Calculated properties

Co3AuSn2 (space group P-3m1) by GGA-PBEsol → volume of the conventional unit cell (6 atoms) 85.81 Å³
AlN4Sc3 (space group Pmmn) by PET-OMAD-S (machine-learned potential) → volume of the conventional unit cell 167.8 Å³, number of formula units Z 2
Si2TiZr2 (space group P4/mbm) by SOGGA11 → cell volume 182.6 Å³, number of atoms in the cell 10
La5YAu4Cd2 (space group I4mm) by HSE → cell volume 662.2 Å³, number of formula units Z 2
BeHf4Nb2P (space group C2) by r²SCAN → unit cell volume 576.0 Å³, number of formula units Z 4
As3CdMgSbSn2 (space group Cm) by r²SCAN → conventional cell volume 472.1 Å³, number of formula units Z 2
La2Sb4Zn (space group P-4m2) by GGA-PBE → volume of the conventional unit cell 202.8 Å³, number of formula units Z 1
orthorhombic S2Si (space group Ibam) by r²SCAN+D3(BJ) → volume of the conventional unit cell (Z = 4) 289.6 Å³
cubic NO2 (space group Im-3) by rev-vdW-DF2 → unit-cell volume (Z = 12) 462.5 Å³
BaHISe (space group P63mc) by HSE → cell volume 288.8 Å³, number of atoms in the cell 8
Cl6Li2Pd (space group Fddd) by r²SCAN+rVV10 → unit-cell volume 1508 Å³, number of atoms in the cell 72
Fe3Mn (space group P-6m2) by GGA-PBE → cell volume 41.07 Å³, number of atoms in the cell 4
CsCl-type CoFe by DFT-LDA → unit cell volume 21.26 Å³, number of formula units Z 1
NiPt2Si3Ti3 (space group Imm2) by SevenNet-l3i5+D3(BJ) (machine-learned potential) → cell volume V 281.2 Å³, number of formula units Z 2
As2In4PSb (space group P3m1) by GGA-PBEsol → unit cell volume 232.3 Å³, number of formula units Z 1
ScNb2In3 (space group Cmmm) by r²SCAN → cell volume V 242.4 Å³, number of formula units Z 2, volume per atom 20.20 Å³
Cs3F10KNa2O2Y2 (space group Immm) by r²SCAN+rVV10 → unit cell volume 721.6 Å³, number of formula units Z 2
ScZr2N3 (space group C2/m) by GAM → conventional cell volume 144.8 Å³, number of atoms in the cell 12
Zr4PdAg (space group Cmmm) by r²SCAN+SOC → unit cell volume (12 atoms) 247.9 Å³
Co2FeGa (space group Fm-3m) by r²SCAN → unit cell volume 182.4 Å³, number of formula units Z 4, volume per atom 11.40 Å³
BaCaS3Zn (space group Cmcm) by GGA-PBEsol → conventional cell volume (24 atoms) 566.7 Å³, volume per atom 23.61 Å³
Sc2Te3 (space group R-3c) by MACE-MPA-0 (machine-learned potential) → unit cell volume (hexagonal axes) 915.9 Å³, number of atoms in the cell 30
MgTe4Zn3 (space group P-43m) by HISS → conventional cell volume 237.8 Å³, number of formula units Z 1
ordered Cd0.25Zn0.75O (space group Amm2) by DFT-LDA → unit cell volume (16 atoms) 208.8 Å³, volume per atom 13.05 Å³